DFT results

Calculations on C8H20ClLiO8 in C2/c with r²SCAN+rVV10 yield a hole mass (at 5° from [10−1]) of 5.9 m_e, a hole mass (along b) of 30 m_e and a hole mass (at 2° from [101]) of 40 m_e.

Calculations on NaTl3In2Cl6 in C2/m with r²SCAN+rVV10 yield a hole mass (at 6° from [10−1]) of 0.65 m_e, a hole mass (along b) of 1.1 m_e and a hole mass (at 9° from [101]) of 2.9 m_e.

Calculations on Mg2Al2S5 in P-3m1 with r²SCAN+rVV10 yield a hole mass (in the ab plane) of 1.4 m_e.

Calculations on Sr2ScHO3 in P4/nmm with DFT-r2SCAN yield a hole mass (in the ab plane) of 2.9 m_e and a hole mass (along c) of 2.8 m_e.

Calculations on KNaFeO3 in C2/c with r²SCAN+U yield a hole mass (along c) of 3.0 m_e, a hole mass (along b) of 17 m_e and a hole mass (normal to the bc plane) of 36 m_e.

Calculations on PmTb3N4 in P2/c with DFT-r2SCAN yield a hole mass (along b) of 0.47 m_e, a hole mass (at 11° from [10−1]) of 0.48 m_e and a hole mass (at 11° from [101]) of 0.49 m_e.

With r²SCAN+rVV10, we obtain for Rb6O2BrCl in Cmmm a hole mass (along a) of 0.72 m_e, a hole mass (along b) of 3.7 m_e and a hole mass (along c) of 4.5 m_e.

Calculations on K3MnZr2Te6 in C2/m with r²SCAN+rVV10 yield a hole mass (along b) of 0.88 m_e, a hole mass (at 2° from the normal to the bc plane) of 10 m_e and a hole mass (at 2° from c) of 34 m_e.

With DFT-r2SCAN, we obtain for KGaAs2O7 in P-1 a hole mass (at 2° from the normal to the ab plane) of 5.0 m_e, a hole mass (at 11° from b) of 8.0 m_e and a hole mass (at 18° from the normal to the bc plane) of 14 m_e.

Calculations on Li4YSbO6 in C2 with DFT-r2SCAN yield a hole mass (at 4° from [101]) of 1.9 m_e, a hole mass (at 6° from [10−1]) of 8.7 m_e and a hole mass (along b) of 12 m_e.

Calculations on Cs3LiCr2Br9 in P-3m1 with r²SCAN+U+rVV10 yield a hole mass (in the ab plane) of 1.9 m_e and a hole mass (along c) of 3.1 m_e.

With DFT-r2SCAN, we obtain for BaF3 in Pmmn a hole mass (along b) of 3.3 m_e, a hole mass (along c) of 3.8 m_e and a hole mass (along a) of 9.5 m_e.